Simulation summary

HSE06 hybrid DFT predicts that Te_Si substitutional defect at the Si(111)/C49-TiSi2(131) interface (1.3×10¹⁴ per cm²) (remark: an idealized interface; the same calculation in r2SCAN failed its lab check) has a relative energy E_rel on an interior Si lattice site (main interface site taken as zero) of 2.29 eV, a relative energy (Si site in the 3rd Si atomic layer vs. main interface site) of 0.40 eV, an energy on the substitutional site in the first atomic layer of Si relative to the main interface site of 0.00 eV and a −E_seg for a dopant on the Si site in bulk C49-TiSi2, with E_seg = E(main interface site) − E(bulk) of 2.35 eV. HSE06 hybrid DFT predicts that W in place of Ti at the interface of C54-TiSi2(010) on Si(001) (1.35×10¹⁴ per cm²) (remark: the contact is strongly strained; an idealized interface; the same calculation in r2SCAN failed its lab check) has a substitutional impurity energy on the Ti site in the second atomic layer of C54-TiSi2, relative to the main interface site of 0.00 eV and a −E_seg for a dopant on the Ti site in bulk C54-TiSi2, with E_seg = E(main interface site) − E(bulk) of -0.01 eV. r2SCAN meta-GGA gives Cl as an interstitial at the interface of Ge on Si0.25Ge0.75(001) (1.59×10¹⁴ per cm²) (remark: another sort of site lies lower; the alloy is an ordered stand-in) a relative energy of an interstitial in the bulk of Si0.25Ge0.75 (main interface site as zero) of 0.01 eV, an energy of the interstitial configuration at the interface, measured from the primary interface site of 0.00 eV, a relative energy E_rel on an interior Ge lattice site (main interface site taken as zero) of -0.18 eV and an E(interstitial in Ge interior) − E(main interface site) of 0.16 eV. HSE06 hybrid DFT gives the Si/Si0.75Ge0.25(001) heterostructure with Te replacing an interfacial Ge or Si atom (1.66×10¹⁴ per cm²) (remark: the alloy is an ordered stand-in) an energy difference ΔE (Si site in the bulk-like region of Si0.75Ge0.25 minus main interfacial site) of 0.07 eV, an energy for Si-site substitution in the second Si0.75Ge0.25 atomic layer with respect to the main interfacial site of 0.00 eV, a substitutional impurity energy in the second atomic plane of silicon, referenced to the principal interface site of 0.00 eV and a relative energy E_rel on an interior Si lattice site (main interface site taken as zero) of 0.01 eV.